r2SCAN meta-GGA predicts that monoclinic As3Be2PSi2 (C2, monoclinic) has a gravimetric heat capacity at constant volume (298 K) of 0.483 J g⁻¹ K⁻¹. r²SCAN+rVV10 predicts that monoclinic Ca2Se4SnSr (P2/m, monoclinic) has a gravimetric heat capacity at constant volume (298 K) of 0.320 J g⁻¹ K⁻¹. r2SCAN meta-GGA predicts that chalcopyrite AgGaSe2 has a gravimetric heat capacity at constant volume (298 K) of 0.284 J g⁻¹ K⁻¹. r2SCAN meta-GGA predicts that monoclinic Ag2Cr2PdS6 (C2/m, monoclinic) has a gravimetric heat capacity at constant volume (298 K) of 0.395 J g⁻¹ K⁻¹. r2SCAN meta-GGA gives monoclinic O3PbS (P2_1/m, monoclinic) a gravimetric heat capacity at constant volume (298 K) of 0.325 J g⁻¹ K⁻¹. r2SCAN meta-GGA predicts that Li2SiF6 (P321) has a gravimetric heat capacity at constant volume (298 K) of 1.07 J g⁻¹ K⁻¹. r2SCAN meta-GGA predicts that Ag2Sc2HfS6 (P-31m) has a gravimetric heat capacity at constant volume (298 K) of 0.373 J g⁻¹ K⁻¹. r²SCAN+rVV10 predicts that tetragonal KLiTe (P4/nmm, tetragonal) has a gravimetric heat capacity at constant volume (298 K) of 0.405 J g⁻¹ K⁻¹.